Calculated properties

At the r²SCAN+rVV10 level, Tl3CrSb2Te6 (C2/m) shows a current spin polarization of 58 %. At the DFT (r2SCAN) level, CoRh3Ga2 (P4/mmm) shows a current spin polarization of 46 %. At the r²SCAN+rVV10 level, K3NaU2Se6 (C2/m) shows a current spin polarization of 100 %. At the r²SCAN+rVV10 level, CsFeUSe3 (Cmcm) shows a current spin polarization of -100 %. According to r²SCAN+rVV10, Na3InU3Se8 (R-3m) has a current spin polarization of 76 %. At the r²SCAN+U level, K3BaCe2O6 (C2/m) shows a current spin polarization of 100 %. According to r²SCAN+U, strontium cobaltite (R-3m) has a current spin polarization of 81 %.